We ran r2SCAN+rVV10 on Ba$_4$Cu in C2/m, monoclinic and found that its volume of the conventional unit cell is 1072 Å³ and its number of formula units Z is 4.
We ran LDA on Be$_4$RuGe in F$\bar{4}$3m, cubic and found that its unit cell volume (Z = 4) is 221.8 Å³.
When Mg2MnNCl3 in P3m1 is calculated with r2SCAN, the volume of the unit cell (14 atoms) is 259.8 Å³.
We ran BEEF-vdW on ZrIr$_2$Pd in P4/mmm, tetragonal and found that its cell volume V (4 atoms) is 64.28 Å³.
We ran r2SCAN+U on Fe$_2$ScSnO$_6$ in P1, triclinic and found that its unit cell volume is 112.8 Å³, its number of formula units Z is 1 and its volume per atom is 11.28 Å³.
When Mn2Sc2S5 in Cm is calculated with r2SCAN+rVV10, the volume of the unit cell (144 atoms) is 2871 Å³ and the volume per atom is 19.94 Å³.
We ran r2SCAN+U+rVV10 on Ra$_2$CrWO$_6$ in Cmc2$_1$, orthorhombic and found that its unit cell volume is 569.6 Å³ and its number of atoms in the cell is 40.
We ran MS-PBEl on LiGaSe$_2$ in P3m1, trigonal and found that its unit-cell volume is 96.23 Å³ and its number of formula units Z is 1.